With a dielectric-dependent hybrid + SOC, we obtain for β-AlxIn1−xGaO3 (x = 0.5)/β-(AlxGa1−x)2O3 (x = 0.375), pseudomorphic on β-Ga2O3(001) a conduction band step from the first layer to the second layer of 0.661 eV, a calculated E_g(first layer) of 4.815 eV and a calculated E_g(second layer) of 5.714 eV.
With HSE06 + SOC, we obtain for InxGa1−xSb (x = 0.6875)/InSb, pseudomorphic on In0.8125Al0.1875Sb(110) (remark: a layer has next to no gap) a conduction band step from the first layer to the second layer of 0.181 eV, a valence band step from the second layer to the first layer of -0.028 eV, a calculated E_g(first layer) of -0.040 eV and a calculated E_g(second layer) of 0.114 eV.
Calculations on SrSnO3/BaxSr1−xHfO3 (x = 0.5), pseudomorphic on Ba0.5Sr0.5HfO3(001) with a dielectric-dependent hybrid + SOC (remark: this method failed a lab check: barrier for electrons) yield a conduction band step from the first layer to the second layer of 2.214 eV.
With HSE06 + SOC, we obtain for AlN/AlxGa1−xN (x = 0.125), pseudomorphic on AlN(0001) a conduction band step from the first layer to the second layer of -1.284 eV, a calculated E_g(first layer) of 5.636 eV and a calculated E_g(second layer) of 3.584 eV.